We ran GGA-PBEsol on P-Ti₃AlC and found that its softest optical mode frequency at q = 0 (negative if unstable) is 228.0 cm^-1, its average linear thermal expansion coefficient at room temperature is 6.107 10⁻⁶/K, its Grüneisen constant γ at room temperature is 1.242, its isobaric heat capacity at room temperature is 103.80 J/(mol K) and its absolute entropy at 298.15 K is 107.60 J/(mol K). We ran PET-OMAD-S (machine-learned potential) on Sc₂RuNi (#123) and found that its softest optical mode frequency at q = 0 (negative if unstable) is 140.5 cm^-1, its average linear thermal expansion coefficient at room temperature is 10.15 10⁻⁶/K, its basal-plane linear expansion coefficient α⊥ at room temperature is 6.862 10⁻⁶/K, its CTE ∥ c at room temperature is 16.73 10⁻⁶/K, its Grüneisen constant γ at room temperature is 1.500 and its isobaric heat capacity at room temperature is 94.56 J/(mol K). When Mg₂PdAg (#123) is calculated with GGA-PBEsol, the softest optical mode frequency at q = 0 (negative if unstable) is 101.5 cm^-1, the average linear thermal expansion coefficient at room temperature is 17.96 10⁻⁶/K, the Grüneisen constant γ at room temperature is 1.954, the isobaric heat capacity at room temperature is 97.52 J/(mol K) and the absolute entropy at 298.15 K is 141.48 J/(mol K). When ZrRuSi (Pnma) is calculated with PET-OMAD-S (machine-learned potential), the softest optical mode frequency at q = 0 (negative if unstable) is 112.8 cm^-1, the average linear thermal expansion coefficient at room temperature is 6.337 10⁻⁶/K, the Grüneisen constant γ at room temperature is 1.410, the isobaric heat capacity at room temperature is 67.98 J/(mol K) and the absolute entropy at 298.15 K is 83.37 J/(mol K). When A15 Nb₃Pt is calculated with DFT-LDA, the softest optical mode frequency at q = 0 (negative if unstable) is 65.07 cm^-1, the average linear thermal expansion coefficient at room temperature is 6.351 10⁻⁶/K, the Grüneisen constant γ at room temperature is 1.867, the isobaric heat capacity at room temperature is 99.16 J/(mol K) and the absolute entropy at 298.15 K is 143.36 J/(mol K). We ran r²SCAN on AgHg2InTe4 (I-42m) and found that its softest optical mode frequency at q = 0 (negative if unstable) is 23.18 cm^-1, its average linear thermal expansion coefficient at room temperature is 6.290 10⁻⁶/K, its Grüneisen constant γ at room temperature is 0.662, its isobaric heat capacity at room temperature is 196.24 J/(mol K) and its absolute entropy at 298.15 K is 408.72 J/(mol K). We ran r²SCAN on Al₃NPAs (#44) and found that its softest optical mode frequency at q = 0 (negative if unstable) is 112.7 cm^-1, its average linear thermal expansion coefficient at room temperature is 4.317 10⁻⁶/K, its Grüneisen constant γ at room temperature is 0.706, its isobaric heat capacity at room temperature is 120.54 J/(mol K) and its absolute entropy at 298.15 K is 120.54 J/(mol K). We ran PET-OMAD-S (machine-learned potential) on Sc6Ga2O (Fm-3m) and found that its softest optical mode frequency at q = 0 (negative if unstable) is 75.51 cm^-1, its average linear thermal expansion coefficient at room temperature is 11.93 10⁻⁶/K, its Grüneisen constant γ at room temperature is 1.392, its isobaric heat capacity at room temperature is 207.90 J/(mol K) and its absolute entropy at 298.15 K is 264.69 J/(mol K). We ran PET-OMAD-S (machine-learned potential) on Mo₂IrNi (#123) and found that its softest optical mode frequency at q = 0 (negative if unstable) is 139.4 cm^-1, its average linear thermal expansion coefficient at room temperature is 6.591 10⁻⁶/K, its Grüneisen constant γ at room temperature is 1.878, its isobaric heat capacity at room temperature is 95.16 J/(mol K) and its absolute entropy at 298.15 K is 126.04 J/(mol K). We ran GGA-PBEsol on PbCdSTe (#160) and found that its softest optical mode frequency at q = 0 (negative if unstable) is 39.01 cm^-1, its average linear thermal expansion coefficient at room temperature is 17.08 10⁻⁶/K, its Grüneisen constant γ at room temperature is 0.824, its isobaric heat capacity at room temperature is 97.76 J/(mol K) and its absolute entropy at 298.15 K is 186.48 J/(mol K). When MgAl2GeN4 (I-42m) is calculated with r²SCAN, the softest optical mode frequency at q = 0 (negative if unstable) is 294.0 cm^-1, the average linear thermal expansion coefficient at room temperature is 3.266 10⁻⁶/K, the Grüneisen constant γ at room temperature is 0.779, the isobaric heat capacity at room temperature is 127.52 J/(mol K) and the absolute entropy at 298.15 K is 94.24 J/(mol K). We ran GGA-PBEsol on germanium oxide (GeO2) (#141) and found that its softest optical mode frequency at q = 0 (negative if unstable) is 192.4 cm^-1, its average linear thermal expansion coefficient at room temperature is 4.479 10⁻⁶/K, its Grüneisen constant γ at room temperature is 0.880, its isobaric heat capacity at room temperature is 52.98 J/(mol K) and its absolute entropy at 298.15 K is 47.28 J/(mol K). As measured, GeO2 (amorphous) has a linear thermal expansion coefficient of 7.5 10⁻⁶/K. As measured, GeO2 (phase not stated) has a heat capacity of 52.1 J/(mol K) (298 K). As measured, GeO2 (rutile, P42/mnm) has a Grüneisen parameter of 1.166 (293 K, thermal, from Hill average bulk modulus, ultrasonic pulse). As measured, GeO2 (α, tetragonal, P42/mnm) has a standard entropy of 40 J/(mol K). We ran PET-OMAD-S (machine-learned potential) on NiCu₂Zn (#123) and found that its softest optical mode frequency at q = 0 (negative if unstable) is 167.2 cm^-1, its average linear thermal expansion coefficient at room temperature is 14.43 10⁻⁶/K, its Grüneisen constant γ at room temperature is 2.011, its isobaric heat capacity at room temperature is 96.08 J/(mol K) and its absolute entropy at 298.15 K is 123.36 J/(mol K). We ran GGA-PBEsol on tantalum tetratelluride (TaTe4) (#124) and found that its softest optical mode frequency at q = 0 (negative if unstable) is 51.06 cm^-1, its average linear thermal expansion coefficient at room temperature is 12.34 10⁻⁶/K, its basal-plane linear expansion coefficient α⊥ at room temperature is 20.12 10⁻⁶/K, its CTE ∥ c at room temperature is -3.224 10⁻⁶/K, its Grüneisen constant γ at room temperature is 0.980 and its isobaric heat capacity at room temperature is 122.70 J/(mol K). When SnSi₅ (#156) is calculated with PET-OMAD-S (machine-learned potential), the softest optical mode frequency at q = 0 (negative if unstable) is 57.80 cm^-1, the average linear thermal expansion coefficient at room temperature is 1.345 10⁻⁶/K, the basal-plane linear expansion coefficient α⊥ at room temperature is 1.998 10⁻⁶/K, the CTE ∥ c at room temperature is 0.038 10⁻⁶/K, the Grüneisen constant γ at room temperature is 0.193 and the isobaric heat capacity at room temperature is 126.30 J/(mol K). We ran PET-OMAD-S (machine-learned potential) on YInAl₂N₄ (#82) and found that its softest optical mode frequency at q = 0 (negative if unstable) is 145.1 cm^-1, its average linear thermal expansion coefficient at room temperature is 4.162 10⁻⁶/K, its Grüneisen constant γ at room temperature is 0.840, its isobaric heat capacity at room temperature is 143.84 J/(mol K) and its absolute entropy at 298.15 K is 136.96 J/(mol K). We ran PET-OMAD-S (machine-learned potential) on In2SSe2 (Imm2) and found that its softest optical mode frequency at q = 0 (negative if unstable) is 55.38 cm^-1, its average linear thermal expansion coefficient at room temperature is 9.262 10⁻⁶/K, its Grüneisen constant γ at room temperature is 0.429, its isobaric heat capacity at room temperature is 118.60 J/(mol K) and its absolute entropy at 298.15 K is 199.65 J/(mol K). When TiAuAl (#216) is calculated with GGA-PBEsol, the softest optical mode frequency at q = 0 (negative if unstable) is 228.5 cm^-1, the average linear thermal expansion coefficient at room temperature is 7.938 10⁻⁶/K, the Grüneisen constant γ at room temperature is 1.511, the isobaric heat capacity at room temperature is 68.88 J/(mol K), the absolute entropy at 298.15 K is 86.76 J/(mol K) and the birefringence (ne − no) is 0.000. When Ir2Rh (Immm) is calculated with GGA-PBEsol, the softest optical mode frequency at q = 0 (negative if unstable) is 132.0 cm^-1, the average linear thermal expansion coefficient at room temperature is 6.417 10⁻⁶/K, the Grüneisen constant γ at room temperature is 2.376, the isobaric heat capacity at room temperature is 74.13 J/(mol K) and the absolute entropy at 298.15 K is 100.23 J/(mol K). When SnPtS₄ (#74) is calculated with PET-OMAD-S (machine-learned potential), the softest optical mode frequency at q = 0 (negative if unstable) is 57.46 cm^-1, the average linear thermal expansion coefficient at room temperature is 3.040 10⁻⁶/K, the Grüneisen constant γ at room temperature is 0.225, the isobaric heat capacity at room temperature is 134.46 J/(mol K) and the absolute entropy at 298.15 K is 168.18 J/(mol K). We ran r²SCAN on AuAgSe4 (P2/c) and found that its softest optical mode frequency at q = 0 (negative if unstable) is 45.45 cm^-1, its average linear thermal expansion coefficient at room temperature is 16.16 10⁻⁶/K, its Grüneisen constant γ at room temperature is 1.020, its isobaric heat capacity at room temperature is 146.04 J/(mol K) and its absolute entropy at 298.15 K is 249.78 J/(mol K). When FeCoAl₂ (#225) (at 15 GPa) is calculated with PET-OMAD-S (machine-learned potential), the softest optical mode frequency at q = 0 (negative if unstable) is 282.7 cm^-1, the average linear thermal expansion coefficient at room temperature is 7.037 10⁻⁶/K, the Grüneisen constant γ at room temperature is 1.629, the isobaric heat capacity at room temperature is 83.20 J/(mol K) and the absolute entropy at 298.15 K is 74.48 J/(mol K). When BeGePAs (#24) is calculated with PET-OMAD-S (machine-learned potential), the softest optical mode frequency at q = 0 (negative if unstable) is 110.8 cm^-1, the average linear thermal expansion coefficient at room temperature is 5.589 10⁻⁶/K, the Grüneisen constant γ at room temperature is 0.702, the isobaric heat capacity at room temperature is 82.64 J/(mol K) and the absolute entropy at 298.15 K is 94.80 J/(mol K). When NbB (Pnma) is calculated with PET-OMAD-S (machine-learned potential), the softest optical mode frequency at q = 0 (negative if unstable) is 189.1 cm^-1, the average linear thermal expansion coefficient at room temperature is 6.188 10⁻⁶/K, the Grüneisen constant γ at room temperature is 1.528, the isobaric heat capacity at room temperature is 37.82 J/(mol K) and the absolute entropy at 298.15 K is 33.92 J/(mol K). Experiment gives NbB (Cmcm) a linear thermal expansion coefficient of 12.9 10⁻⁶/K (300 to 1300 K) and a standard entropy of 8.91 cal/(mol K) (298 K). We ran PET-OMAD-S (machine-learned potential) on InBiS₂ (#160) and found that its softest optical mode frequency at q = 0 (negative if unstable) is 45.59 cm^-1, its average linear thermal expansion coefficient at room temperature is 19.26 10⁻⁶/K, its Grüneisen constant γ at room temperature is 1.364, its isobaric heat capacity at room temperature is 98.76 J/(mol K) and its absolute entropy at 298.15 K is 178.44 J/(mol K). When B27 hafnium monoboride (HfB) is calculated with GGA-PBEsol, the softest optical mode frequency at q = 0 (negative if unstable) is 125.0 cm^-1, the average linear thermal expansion coefficient at room temperature is 5.612 10⁻⁶/K, the Grüneisen constant γ at room temperature is 1.346, the isobaric heat capacity at room temperature is 39.92 J/(mol K) and the absolute entropy at 298.15 K is 43.76 J/(mol K). We ran PET-OMAD-S (machine-learned potential) on AlPS4 (I-4) and found that its softest optical mode frequency at q = 0 (negative if unstable) is 95.26 cm^-1, its average linear thermal expansion coefficient at room temperature is 15.51 10⁻⁶/K, its Grüneisen constant γ at room temperature is 0.695, its isobaric heat capacity at room temperature is 126.24 J/(mol K) and its absolute entropy at 298.15 K is 152.28 J/(mol K). When GaPO4 (C2221) is calculated with r²SCAN, the softest optical mode frequency at q = 0 (negative if unstable) is 68.75 cm^-1, the average linear thermal expansion coefficient at room temperature is 15.58 10⁻⁶/K, the Grüneisen constant γ at room temperature is 0.457, the isobaric heat capacity at room temperature is 96.36 J/(mol K) and the absolute entropy at 298.15 K is 105.18 J/(mol K). Experimentally, GaPO4 (P3121) has a standard entropy of 105 J/(mol K) (298 K). Experimentally, GaPO4 (alpha-quartz type, P3121) has a heat capacity of 92.4 J/(mol K) (single crystal, 298 K). Experimentally, GaPO4 (high-cristobalite, F-43m) has a linear thermal expansion coefficient of 7.17 10⁻⁶/K (powder, above the low-high cristobalite transition, high-temperature XRD). When RbLaO₂ (#166) is calculated with GGA-PBEsol, the softest optical mode frequency at q = 0 (negative if unstable) is 62.14 cm^-1, the average linear thermal expansion coefficient at room temperature is 13.58 10⁻⁶/K, the basal-plane linear expansion coefficient α⊥ at room temperature is 9.952 10⁻⁶/K, the CTE ∥ c at room temperature is 20.83 10⁻⁶/K, the Grüneisen constant γ at room temperature is 1.451 and the isobaric heat capacity at room temperature is 92.32 J/(mol K). We ran PET-OMAD-S (machine-learned potential) on Mo₃Ag (#65) and found that its softest optical mode frequency at q = 0 (negative if unstable) is 22.12 cm^-1, its average linear thermal expansion coefficient at room temperature is 8.099 10⁻⁶/K, its Grüneisen constant γ at room temperature is 2.056, its isobaric heat capacity at room temperature is 95.64 J/(mol K) and its absolute entropy at 298.15 K is 132.16 J/(mol K). When BaPbHf₂O₆ (#44) is calculated with GGA-PBEsol, the softest optical mode frequency at q = 0 (negative if unstable) is 14.31 cm^-1, the average linear thermal expansion coefficient at room temperature is 5.043 10⁻⁶/K, the Grüneisen constant γ at room temperature is 0.928, the isobaric heat capacity at room temperature is 209.7 J/(mol K), the absolute entropy at 298.15 K is 274.4 J/(mol K) and the average electronic part of the relative permittivity is 5.381. When AgScS₂ (#156) is calculated with r²SCAN, the softest optical mode frequency at q = 0 (negative if unstable) is 46.10 cm^-1, the average linear thermal expansion coefficient at room temperature is 12.16 10⁻⁶/K, the basal-plane linear expansion coefficient α⊥ at room temperature is 0.366 10⁻⁶/K, the CTE ∥ c at room temperature is 35.74 10⁻⁶/K, the Grüneisen constant γ at room temperature is 1.482 and the absolute entropy at 298.15 K is 143.64 J/(mol K).